formula	space group	functional	result
ZnCdSeTe	#160	PET-MAD-S 1.6 (machine-learned potential)	unit cell volume (hexagonal axes, 12 atoms) 344.3 Å³; volume per atom 28.69 Å³
MnCuCd<sub>2</sub>	#123	GGA-PBE	unit cell volume 68.94 Å³; number of atoms in the cell 4
NiPdTe<sub>4</sub>	#10	r²SCAN+rVV10	cell volume V (Z = 1) 141.3 Å³
arsenic(III) oxide	#160	r²SCAN+rVV10	volume of the conventional unit cell (hexagonal axes, 15 atoms) 266.3 Å³